TASK gives ZnBe4S2Se3 (space group Imm2) a m_e* of 0.44 m0.
r²SCAN+rVV10 predicts that Mg4 Se1 Te3 (space group No. 115) has a m_e* of 0.26 m0.
DFT-PBEsol predicts that S3 Se1 Si2 (space group No. 5) has a m_e* of 0.48 m0.
r²SCAN+rVV10 predicts that CsCmS2 (space group No. 166) has a m_e* of 0.53 m0.
r²SCAN+rVV10 predicts that Mo1 Se1 Te3 W1 (space group No. 187) has a m_e* of 0.46 m0.
DFT-r2SCAN predicts that CaZnSiO4·H2O (space group No. 9) has a m_e* of 0.50 m0.
vdW-DF-cx gives Cd1 Ga2 N8 P2 Zn3 (space group No. 1) a m_e* of 0.28 m0.
r²SCAN+D3(BJ) predicts that a sheet of InAt3 (space group C2/m) (1 layer) has a m_e* of 0.97 m0.
r²SCAN+rVV10 predicts that C16H18 (space group C2/c) has a m_e* of 2.30 m0.
DFT-r2SCAN predicts that Se2 Te3 Zn5 (space group No. 160) has a m_e* of 0.13 m0.
DFT-r2SCAN gives F4 Li2 Zn1 (space group No. 139) a m_e* of 0.66 m0.
r²SCAN+U gives B1 Co3 O5 (space group No. 55) a m_e* of 1.80 m0.
DFT-r2SCAN gives Al1 In1 N4 Sc2 (space group No. 160) a m_e* of 0.48 m0.
DFT-r2SCAN predicts that Al8O5(BO4)(BO3)3 (space group C2/m) has a m_e* of 0.63 m0.
r²SCAN+rVV10 predicts that K2 Pb1 Pu1 Te4 (space group No. 10) has a m_e* of 21.00 m0.
r²SCAN+rVV10 predicts that Co1 In2 Te4 (space group No. 121) has a m_e* of 0.45 m0.